Simulation summary

crystal	space group	case	functional	result
CrMnFeSb	F-43m, no. 216	Mössbauer signal from 121Sb nuclei	r²SCAN	Sb isomer shift δ (vs. InSb) 3.11 mm/s; electric quadrupole interaction parameter eQV_zz for antimony 0.00 mm/s
Hf3Ti7Ga3Sb3	P-62m, no. 189	Mössbauer signal from 121Sb nuclei	r²SCAN	Sb isomer shift δ (vs. InSb) 2.28 mm/s; electric quadrupole interaction parameter eQV_zz for antimony -5.73 mm/s; electric field gradient (EFG) V_zz at antimony nuclei 13.1 ×10²¹ V/m²; η of the EFG at Sb 0.51
KZn2TlSb2	P-3m1, no. 164	Mössbauer signal from 121Sb nuclei	r²SCAN+rVV10	Sb isomer shift δ (vs. InSb) 0.90 mm/s; electric quadrupole interaction parameter eQV_zz for antimony 1.71 mm/s; electric field gradient (EFG) V_zz at antimony nuclei -3.90 ×10²¹ V/m²; η of the EFG at Sb 0.00
SrMnSbF	P4/nmm, no. 129	Mössbauer signal from 121Sb nuclei	r²SCAN	Sb isomer shift δ (vs. InSb) 1.43 mm/s; electric quadrupole interaction parameter eQV_zz for antimony 1.72 mm/s; electric field gradient (EFG) V_zz at antimony nuclei -3.92 ×10²¹ V/m²; η of the EFG at Sb 0.00
Au4SnSb	P1, no. 1	Mössbauer signal from 121Sb nuclei	r²SCAN	Sb isomer shift δ (vs. InSb) -1.97 mm/s; electric quadrupole interaction parameter eQV_zz for antimony 3.45 mm/s; electric field gradient (EFG) V_zz at antimony nuclei -7.86 ×10²¹ V/m²; η of the EFG at Sb 0.10
Rb4CdSb2	R-3m, no. 166	Mössbauer signal from 121Sb nuclei	r²SCAN+rVV10	Sb isomer shift δ (vs. InSb) 0.54 mm/s; electric quadrupole interaction parameter eQV_zz for antimony -7.29 mm/s; electric field gradient (EFG) V_zz at antimony nuclei 16.6 ×10²¹ V/m²; η of the EFG at Sb 0.00
Ti5GeSb2	I4/mcm, no. 140	Mössbauer signal from 121Sb nuclei	r²SCAN	Sb isomer shift δ (vs. InSb) 2.30 mm/s; electric quadrupole interaction parameter eQV_zz for antimony -5.80 mm/s; electric field gradient (EFG) V_zz at antimony nuclei 13.2 ×10²¹ V/m²; η of the EFG at Sb 0.71
K2CdSb(SH)S3	P-1, no. 2	Mössbauer signal from 121Sb nuclei	r²SCAN+rVV10	Sb isomer shift δ (vs. InSb) -2.92 mm/s; electric quadrupole interaction parameter eQV_zz for antimony 12.21 mm/s; electric field gradient (EFG) V_zz at antimony nuclei -27.8 ×10²¹ V/m²; η of the EFG at Sb 0.04
KGe2SbBr8	P-1, no. 2	Mössbauer signal from 121Sb nuclei	r²SCAN+rVV10	Sb isomer shift δ (vs. InSb) -9.35 mm/s; electric quadrupole interaction parameter eQV_zz for antimony 2.12 mm/s; electric field gradient (EFG) V_zz at antimony nuclei -4.84 ×10²¹ V/m²; η of the EFG at Sb 0.89
CsRb2Ag3Sb2	R-3m, no. 166	Mössbauer signal from 121Sb nuclei	r²SCAN+rVV10	Sb isomer shift δ (vs. InSb) 0.90 mm/s; electric quadrupole interaction parameter eQV_zz for antimony -2.57 mm/s; electric field gradient (EFG) V_zz at antimony nuclei 5.87 ×10²¹ V/m²; η of the EFG at Sb 0.00
La5Zn2Sb	I4/mcm, no. 140	Mössbauer signal from 121Sb nuclei	r²SCAN	Sb isomer shift δ (vs. InSb) 1.29 mm/s; electric quadrupole interaction parameter eQV_zz for antimony 6.13 mm/s; electric field gradient (EFG) V_zz at antimony nuclei -14.0 ×10²¹ V/m²; η of the EFG at Sb 0.00